Simulation summary

- Li2SnCl6 (space group P-31m): AFQMC on cohesion (with the RPA's size correction) atomisation energy per atom calculated with AFQMC 3.19 eV/atom, proportion of the cohesion energy arising from correlation effects 34.8 %
- PtSi3P2 (space group P1): AFQMC on cohesion (with the RPA's size correction) atomisation energy per atom calculated with AFQMC 5.02 eV/atom, proportion of the cohesion energy arising from correlation effects 50 %
- ZnBeGe2N4 (space group I-42m): AFQMC on cohesion (with the RPA's size correction) atomisation energy per atom calculated with AFQMC 4.58 eV/atom, proportion of the cohesion energy arising from correlation effects 45.8 %
- CuGaSeS (space group I212121): AFQMC on cohesion (with the RPA's size correction) atomisation energy per atom calculated with AFQMC 3.727 eV/atom, proportion of the cohesion energy arising from correlation effects 46 %